[GGA-PBE] Al₂PdCd [Fm3̄m]: cell volume (Z = 4) = 269.2 Å³
[vdW-DF3-opt2] SnIn₂Te [I4̄2d]: cell volume = 589.8 Å³, number of atoms in the cell = 16, volume per atom = 36.86 Å³
[GGA-PBEsol] VK₂H₇ [P3m1]: cell volume = 144.0 Å³, number of formula units Z = 1
[CHGNet 0.3.0+D3(BJ) (machine-learned potential)] SnGeO₄ [Cmmm]: cell volume = 131.5 Å³, number of atoms in the cell = 12
[r²SCAN] Rb2Cu2ZrS4 [C2/m]: cell volume = 395.1 Å³, number of formula units Z = 2
[GGA-PBEsol] SnHfSrBaO₆ [P2/m]: cell volume (10 atoms) = 139.0 Å³
[MACE-MPA-0 (machine-learned potential)] YAlO3 [R32]: cell volume (hexagonal axes) = 699.0 Å³, number of atoms in the cell = 60, volume per atom = 11.65 Å³
[r2SCAN+rVV10] Ni₃V [Pmmn]: cell volume = 86.09 Å³, number of formula units Z = 2, volume per atom = 10.76 Å³
[r²SCAN] Tl₂Zr [I4₁/amd]: cell volume (24 atoms) = 566.3 Å³
[r²SCAN] Al₂CrTi₃ [P3̄m1]: cell volume (6 atoms) = 94.74 Å³
[PET-OMAD-S (machine-learned potential)] Zr₂Au [I4/mmm]: cell volume = 122.8 Å³, number of atoms in the cell = 6
[GFN1-xTB (tight binding)] SnGeC₁₄ [P4̄m2]: cell volume = 116.9 Å³, number of formula units Z = 1
[r²SCAN] YMn2Pb2 [I4/mmm] (remark: not the ground state): cell volume (10 atoms) = 242.1 Å³
[GGA-PBEsol] Ba3Sr3Ir3AlGa2 [Cm]: cell volume (Z = 2) = 804.6 Å³
[LDA] TaRb₃O₈ [I4̄2m]: cell volume = 367.3 Å³, number of atoms in the cell = 24, volume per atom = 15.30 Å³
[r2SCAN+D3(BJ)] sodium tetrafluoroaurate [I4/mcm]: cell volume = 322.6 Å³, number of atoms in the cell = 24, volume per atom = 13.44 Å³